ordered In1.5Ga1.5N2As (space group P3m1) / DFT-PBEsol / lowest optical phonon frequency at Γ (imaginary shown as negative) 22.60 cm⁻¹
crystalline Re on amorphous HfO2 with 4.5 O/nm² between them / DFT (r2SCAN) (remark: a learned potential made the glass) / vacuum work function of the electrode cleaved from the insulator 5.365 eV / W_sep (unrelaxed) 1.905 J m-2
CuGe2As3 (space group Cc), (001) surface, ending in CuGe2 over 3 As and, on the other side, ending in 3 As over CuGe2 / DFT (r2SCAN) / mean surface excess energy per unit area 0.70 J m-2 / directionally averaged mean tensile surface stress f 0.7 N/m
Y2PtGa (space group P21/m) / DFT (r2SCAN) / C11 130 GPa / C12 72.4 GPa / C13 63.9 GPa / C22 125 GPa / C23 86.8 GPa / C33 89.5 GPa
Pt2Ru (space group I4/mmm) / DFT (r2SCAN) / ħω_p 6.68 eV / vF,rms 4.50 ×10⁵ m/s / product of resistivity and mean free path 5.49 ×10⁻¹⁶ Ω m² / minimum unscreened plasma frequency 5.21 eV / max. plasma freq. 7.31 eV / ρ0λ along the best axis 4.59 ×10⁻¹⁶ Ω m²
Ag8Cu2In (space group C2/m) / DFT (r2SCAN) / average Bader charge of Cu 0.11 e / average Bader charge of Ag -0.09 e / average Bader charge of In 0.47 e
CN2Ta6 (space group P-31m) / DFT (r2SCAN) / EFG Vzz (Ta) -19.4 ×10²¹ V/m² / (Vxx − Vyy)/Vzz at the Ta site 0.21 / abs(CQ) for Ta 1484 MHz / highest Ta NQR frequency 316 MHz / EFG Vzz (C) -0.03 ×10²¹ V/m² / EFG Vzz (N) -0.09 ×10²¹ V/m²
AgF4Zn (space group P21/c) / DFT (r2SCAN) / mean onsite force constant of the silver atoms 208 N/m / mean onsite force constant of the zinc atoms 163 N/m / mean onsite force constant of the fluorine atoms 98 N/m